According to r2SCAN+rVV10, glassy 43.1HfO2·19.8Al2O3·37.1SiO2 (remark: a learned potential made the glass; this method failed its lab check; its conductivities tend to be low) has a Allen-Feldman thermal conductivity at 300 K of 0.743 W/(m K) and a thermal diffusivity at 300 K of 0.337 mm²/s.